First-principles data

Formula  Symmetry  Functional  Average DOS within approximately ±0.4 eV of the Fermi level [states/eV per atom]
SnTi$_3$  Pm-3m  SG4  1.469